[r²SCAN+rVV10] triclinic C9H10N4O4 [P-1, #2]: C44 = 6.6 GPa, C55 = 14.4 GPa, C66 = 7.4 GPa, C14 = 1.3 GPa, C15 = 2.6 GPa, C16 = 5.3 GPa
[r²SCAN] rhombohedral Mg2ZrNi9 [R-3m, #166]: C11 = 277 GPa, C12 = 124 GPa, C13 = 96.2 GPa, C33 = 297 GPa, C44 = 68.1 GPa, C14 = 12.0 GPa
[r²SCAN] hexagonal Sr2Rh12Sn7 [P-6, #174]: C11 = 157 GPa, C12 = 141 GPa, C13 = 119 GPa, C33 = 185 GPa, C44 = 49.1 GPa
[r²SCAN+rVV10] Ga2BiSb [I-42d]: C11 = 77.4 GPa, C12 = 35.9 GPa, C13 = 36.4 GPa, C33 = 77.0 GPa, C44 = 38.4 GPa, C66 = 38.1 GPa
[r²SCAN+rVV10] TiSnSe4 [C2/m]: C46 = -11.3 GPa
[r²SCAN] tetragonal MoFeNi2 [I4/mmm, #139]: C11 = 257 GPa, C12 = 179 GPa, C13 = 185 GPa, C33 = 338 GPa, C44 = 136 GPa, C66 = 152 GPa
[r²SCAN] monoclinic La4CoRh [C2/m, #12]: C46 = 5.4 GPa
[r²SCAN] orthorhombic ordered Na0.5Li1.5Si3 [Pnma, #62]: C44 = 43.5 GPa, C55 = 47.5 GPa, C66 = 37.2 GPa
[r²SCAN+U] monoclinic Li3Ni2OsO6 [C2/m, #12]: C46 = -14.6 GPa
[r²SCAN] SrCu2Se2 [Pnma]: C44 = 21.6 GPa, C55 = 31.4 GPa, C66 = 20.4 GPa
[r²SCAN] tetragonal Mg5Au4Bi [P4/mmm, #123]: C11 = 96.2 GPa, C12 = 68.0 GPa, C13 = 63.3 GPa, C33 = 86.1 GPa, C44 = 6.3 GPa, C66 = 41.5 GPa
[r²SCAN] trigonal Ba9Sr4Ca2 [P-3m1, #164]: C11 = 20.2 GPa, C12 = 6.0 GPa, C13 = 4.0 GPa, C33 = 22.9 GPa, C44 = 5.4 GPa, C14 = -3.8 GPa
[r²SCAN+rVV10] monoclinic La4PtSeS2 [P2/m, #10]: C11 = 112 GPa, C12 = 51.5 GPa, C13 = 58.7 GPa, C22 = 127 GPa, C23 = 62.1 GPa, C33 = 110 GPa
[r²SCAN] tetragonal Ti2Ni2Ga [P4/mbm, #127]: C11 = 250 GPa, C12 = 128 GPa, C13 = 121 GPa, C33 = 241 GPa, C44 = 82.3 GPa, C66 = 84.8 GPa
[r²SCAN] orthorhombic Y6Ir5Cu [Immm, #71]: C44 = 52.4 GPa, C55 = 36.6 GPa, C66 = 52.6 GPa
[r²SCAN] Ti6CN [C2/m] (remark: elastically unstable): C46 = -49.3 GPa
[r²SCAN] Ag5In2Ga2 [C2/m]: C44 = 12.8 GPa, C55 = 29.4 GPa, C66 = 15.4 GPa, C15 = -20.3 GPa, C25 = -7.0 GPa, C35 = -14.1 GPa
[r²SCAN] triclinic Sr2P2TeO9 [P-1, #2]: C24 = 5.2 GPa, C25 = 6.0 GPa, C26 = 11.8 GPa, C34 = -18.5 GPa, C35 = 9.9 GPa, C36 = -6.2 GPa
[r²SCAN+rVV10] monoclinic La6P3TeSe2 [C2/m, #12]: C11 = 163 GPa, C12 = 25.3 GPa, C13 = 31.0 GPa, C22 = 127 GPa, C23 = 69.6 GPa, C33 = 120 GPa
[r²SCAN] monoclinic Sr8MgPt2 [C2/m, #12] (remark: elastically unstable): C46 = 1.0 GPa
[r²SCAN+rVV10] orthorhombic Ba3AlP3 [Pnma, #62]: C44 = 26.7 GPa, C55 = 23.3 GPa, C66 = 18.4 GPa
[r²SCAN+rVV10] Pb2SiSe4 [P21/c]: C46 = 1.4 GPa
[r²SCAN+rVV10] triclinic C12H12N10O10S2Zn [P-1, #2]: C44 = 11.4 GPa, C55 = 9.5 GPa, C66 = 9.6 GPa, C14 = 1.6 GPa, C15 = -3.1 GPa, C16 = -0.2 GPa
[r²SCAN+rVV10] orthorhombic Sn4Sb3Se [Cmmm, #65]: C11 = 101 GPa, C12 = 23.5 GPa, C13 = 56.1 GPa, C22 = 129 GPa, C23 = 22.5 GPa, C33 = 103 GPa